DFT results

GeSbAs (Pnma), gap: own, wavelength: 589, thickness: 500 by r2SCAN with independent particles and r2SCAN's gap → ion-clamped dielectric constant within the independent-particle approximation (IPA) 19.57
HfONH (Pnma), gap: HSE06, wavelength: 589, thickness: 500 by r2SCAN+D4 with independent particles and HSE06's gap → ion-clamped dielectric constant within the independent-particle approximation (IPA) 4.86